Pd5Au7 in C2/m, monoclinic | r2SCAN | average QTAIM charge of Pd: 0.07 e | average QTAIM charge of Au: -0.05 e
MgRh2In2 in P4/mbm, tetragonal | r2SCAN | average QTAIM charge of Mg: 1.53 e | average QTAIM charge of Rh: -1.13 e | average QTAIM charge of In: 0.36 e
K2UZr2Te6 in C2/m | r2SCAN+rVV10 | average QTAIM charge of K: 0.80 e | average QTAIM charge of U: 1.68 e | average QTAIM charge of Zr: 1.73 e | average QTAIM charge of Te: -1.12 e
Cs3LaBi2O6 in P-3m1, trigonal | r2SCAN+rVV10 | average QTAIM charge of Cs: 0.81 e | average QTAIM charge of La: 2.19 e | average QTAIM charge of Bi: 1.55 e | average QTAIM charge of O: -1.29 e
C2H8Co2O8P2 in P2_1/c, monoclinic | r2SCAN+rVV10 | average QTAIM charge of Co: 1.43 e | average QTAIM charge of H: 0.35 e | average QTAIM charge of C: -0.68 e | average QTAIM charge of P: 3.65 e | average QTAIM charge of O: -1.45 e
NiRh4Zn2Sn in P4/mmm | r2SCAN | average QTAIM charge of Ni: 0.30 e | average QTAIM charge of Rh: -0.52 e | average QTAIM charge of Zn: 0.48 e | average QTAIM charge of Sn: 0.82 e
Tl3SrCd2F9 in P-3m1, trigonal | r2SCAN | average QTAIM charge of Tl: 0.88 e | average QTAIM charge of Sr: 1.71 e | average QTAIM charge of Cd: 1.49 e | average QTAIM charge of F: -0.81 e
Ca5Ni4 in C2/m | r2SCAN | average QTAIM charge of Ca: 1.23 e | average QTAIM charge of Ni: -1.54 e